Calculated properties

[G₀W₀@r2SCAN (with r2SCAN's spin-orbit coupling added)] HgAgTlTe2 [No. 36]: calculated smallest direct gap from G0W0 with spin-orbit coupling = 1.65 eV, calculated difference between the direct and fundamental band gaps (G0W0+SOC) = 0.32 eV